Computed values

When tetragonal Al₂AsSb (space group P4̄m2, no. 115) (+1% biaxial strain in the (001) plane) is calculated with PET-OMat-S (machine-learned potential) (remark: without LO-TO splitting), the maximum zone-center phonon frequency (no LO-TO splitting) is 343 cm-1.